AlInBAs3 in Pmn2_1 by PET-OMAD-S (machine-learned potential) => lowest optical phonon frequency at Γ (imaginary shown as negative) 47.26 cm-1, mean linear thermal expansivity at 300 K 4.409 ppm/K, Grüneisen coefficient at a temperature of 300 K 0.560, heat capacity C$_p$ at 300 K 130.32 J/(mol K), entropy (298.15 K) 173.64 J/(mol K)
non-crystalline (Al$_2$O$_3$)$_{0.426}$(HfO$_2$)$_{0.279}$(La$_2$O$_3$)$_{0.124}$(TiO$_2$)$_{0.171}$ by r2SCAN+rVV10 (remark: a learned potential made the glass) => vibrational entropy (300 K) 2.04 k_B per atom, ZPVE 78.2 meV atom⁻¹